Calculated properties

[r2SCAN] tetragonal F1 S1 Tb1 (space group P4/nmm), small electron polaron (remark: no self-trapped carrier was found): trapping energy = 0.00 eV